DFT results

With r²SCAN+SOC, we obtain for electrons in KC3O4N3 (space group C2/m) (remark: The undoped crystal's own electrons and holes change the coefficient by 10 μV/K or more up to 10¹⁸ per cm³ at 900 K, and the second set's often at heavier doping and lower temperature too. Those values hang on the gap, and on giving electrons and holes the same relaxation time. r2SCAN usually makes a gap too narrow. HSE06 gives these bands a gap of 1.61 eV) a Seebeck coefficient at 600 K (doping 1e+18 per cm³) of -679 μV/K, a Seebeck coefficient at 600 K (doping 1e+19 per cm³) of -481 μV/K, a Seebeck coefficient at 600 K (doping 1e+20 per cm³) of -286 μV/K and a Seebeck coefficient at 600 K (doping 1e+21 per cm³) of -105 μV/K.
Calculations on Al<sub>3</sub>GaMg (space group P2<sub>1</sub>/m) with r2SCAN yield a colour CIELAB (L*) of 93, a colour CIELAB (a*) of 0.00, a colour CIELAB (b*) of -1 and a colour CIELAB (C*) of 1.
With r²SCAN with HSE06 band edges, we obtain for a missing Sn atom in stannite-type SnCdCu<sub>2</sub>S<sub>4</sub> (in the growth regime where the defect forms most readily) a formation energy with Fermi level at valence band top (charge +2) of 2.75 eV, a formation energy with Fermi level at valence band top (charge +1) of 3.01 eV, a formation energy with Fermi level at valence band top (charge -2) of 4.82 eV and a formation energy with Fermi level at valence band top (charge -3) of 6.37 eV.
Calculations on AgLa<sub>2</sub> (space group I4/mmm) with r2SCAN yield a volume of 31.6 Å³/atom.
With r2SCAN, we obtain for U<sub>2</sub>Rb<sub>2</sub>O<sub>7</sub> (space group P2<sub>1</sub>/c) a distance to the next valence band of 0.07 eV.
Calculations on the ZnTiO<sub>3</sub>(10−14)/Ga(010) interface with r²SCAN+rVV10 yield a spacing of 1.44 Å.
With r2SCAN, we obtain for SnAl<sub>2</sub>Y<sub>2</sub> (space group Cmmm) a resistivity times mean free path along worst axis of 32.7 ×10⁻¹⁶ Ω m².
With PBEsol, we obtain for RhSmP (space group I4<sub>1</sub>md) (fixed LaRhP cell) a mean distance to the nearest neighbour of 2.614 Å and a mean distance from the Sm site to its 12 nearest neighbours of 3.132 Å.
With HSE06, we obtain for NiTaSi (space group F-43m) a lowest optical phonon at the zone centre (negative if imaginary) of 238.4 cm⁻¹.
Calculations on tetragonal Rb₃KBi₄O₁₂ (space group P4/mmm, No. 123) with r2SCAN yield a density of 7.27 g/cm³, an energy above competing phases of 83 meV/atom, a cohesive energy of 3.50 eV/atom and a states at Fermi level of 0.42 per eV per atom.
Calculations on CdZn<sub>3</sub>Mg<sub>2</sub>O<sub>6</sub> (space group P1) with MACE-MPA-0+D3(BJ) (machine-learned potential) yield a shear modulus (Hill average) of 36.10 GPa, a Young's modulus (Hill average) of 98.48 GPa, a highest zone-centre vibration of the computed cell of 543.0 cm⁻¹, an energy of mixing from MgZn2O3 and MgCd2O3 in the Cc structure of 10.31 meV/atom, a Poisson's ratio (Hill average) of 0.364 and a longitudinal speed of sound in a polycrystal of 5.843 km/s.
Calculations on SnLa<sub>2</sub>CaN (space group P4/mmm) with r²SCAN+rVV10 yield a states at Fermi level with spin-orbit coupling of 0.44 per eV per atom.
With r2SCAN, we obtain for Ti6RhNi5 (space group C2/m) a density of states within about 0.4 eV of the Fermi level of 1.048 states/eV per atom.
Calculations on AlPt<sub>6</sub>La<sub>2</sub> (space group P-3m1) with r2SCAN yield an electrons per atom (filled shells, La 5d) of 2.1, a band centre from the Fermi level (filled shells, La 5d) of -3.42 eV, an electrons per atom (filled shells, La 4f) of 0.2, a band centre from the Fermi level (filled shells, La 4f) of -2.52 eV, an electrons per atom (filled shells, Pt 5d) of 9.0 and a band centre from the Fermi level (filled shells, Pt 5d) of -3.24 eV.
With r2SCAN, we obtain for a (0001) slab of La<sub>3</sub>Ba<sub>2</sub>Si<sub>3</sub>O<sub>12</sub>F (space group P6<sub>3</sub>/m) (terminated by half a layer of Ba over 3 O, La<sub>3</sub>Si<sub>3</sub>O<sub>6</sub>F, 3 O, 2 Ba and 3 O, from the bulk band edges) a surface electron affinity of 0.34 eV.
With r²SCAN+rVV10, we obtain for BiSn<sub>2</sub>Rb<sub>2</sub>Sb (space group P3m1) a theoretical band gap of 0.26 eV.